Simulation summary

crystal  space group  case  functional  remark  result  experiment
IrPtSi  F-43m, no. 216  -  SevenNet-l3i5 (machine-learned potential)  -  lowest optical phonon at the zone centre (negative if imaginary) 143.0 cm⁻¹  -
hexagonal hafnium diboride  -  -  DFT-PBEsol  doubtful  Drude plasma energy (along c) 4.587 eV  -
Na2CaSbH  P4/mmm  -  r²SCAN+rVV10  -  volume 21.3 Å³ per atom  -
Li3Ga2  R-3m  -  DFT-PBEsol  -  resistivity at 300 K 11.6 μΩ cm  -
K4PtTe4  Pmmm  -  optB86b-vdW  -  calculated band gap 0.00 eV  -
ZnMgCaP2  P3m1, no. 156  -  DFT-HSE06  -  volume 20.4 Å³ per atom  -
Pt5GeP  P4/mmm  -  DFT-r2SCAN  -  share of sunlight that a flat surface absorbs 43 %; plasmonic quality −ε1/ε2 at 800 nm 0.00; reflectance at 800 nm 56 %; transmittance of daylight through a film 10 nm thick 13 %; contrast of the reflectance between polarisations at 800 nm 0 points  -
Zn3Te  P4/mmm, no. 123  -  r²SCAN+rVV10  -  volume 20.6 Å³ per atom  -
phase III nitrate of potash  -  P = 8 GPa  DFT-PBEsol  without LO-TO splitting  highest zone-center phonon frequency 1383 cm⁻¹  -
AgAlTe2 (silver aluminum ditelluride)  P-4m2, no. 115  -  DFT-r2SCAN  -  formation energy -0.41 eV per atom  -
PtGe  P63/mmc  -  revPBE  -  density of states within about 0.2 eV of the Fermi level 0.433 states/eV per atom; mean Fermi velocity 7.888 10⁵ m/s  -
InAl3P4  R3m  -  DFT-PBEsol  -  transverse speed of sound in a polycrystal 3.679 km/s; elastic Debye temperature 438.1 K  -
AuCu3-type ThSn3  Pm-3m  -  DFT-r2SCAN  -  density 9.15 g/cm³; energy above competing phases 15 meV/atom; cohesive energy 4.35 eV/atom; states at Fermi level 0.69 per eV per atom  density = 9.3 g/cm³ (L12, 298 K, X-ray powder diffraction)
RbPtP  P-6m2  -  r²SCAN+rVV10  -  net magnetic moment 0.00 μB per atom  -
B2NP  P3m1  -  rSCAN  -  mean electron effective mass 0.41 electron masses  -
TiO2 (titanium(IV) oxide)  P2_1/c, no. 14  same cell size and shape as ZrO2  DFT-PBEsol  doubtful: a control may not isolate what it is meant to, or may not be quite as described  calculated smallest direct gap 2.680 eV  unstrained TiO2 (anatase, I41/amd): smallest direct gap = 3.5 eV